Simulation summary

| Compound | Symmetry | Functional | Result |
|---|---|---|---|
| hexagonal BaO | P63mc, no. 186 | r2SCAN | volume of the conventional unit cell 208.3 Å³; number of formula units Z 4; volume per atom 26.04 Å³ |
| tetragonal Ti5S4 | I4/m, no. 87 | HSE06 | unit cell volume (18 atoms) 289.6 Å³ |
| orthorhombic ordered InP0.25As0.75 | I212121, no. 24 | LDA | cell volume (32 atoms) 867.8 Å³ |
| triclinic C10H6Se2 | P-1, no. 2 | PET-OMat-S+D3(BJ) (machine-learned potential) | conventional cell volume (Z = 2) 423.2 Å³; volume per atom 11.75 Å³ |
| hexagonal AlP2 | P6/mmm, no. 191 | r²SCAN+D3(BJ) | volume of the conventional unit cell (Z = 1) 45.12 Å³ |
| SnC2Si5 | Amm2 | GFN1-xTB (tight binding) | unit cell volume (16 atoms) 264.7 Å³ |
| tetragonal Zr2PdAl | P4/mmm, no. 123 | PBEsol | cell volume V (4 atoms) 72.45 Å³; volume per atom 18.11 Å³ |
| chalcopyrite CdGeAs2 | - | r2SCAN | conventional cell volume (16 atoms) 404.2 Å³ |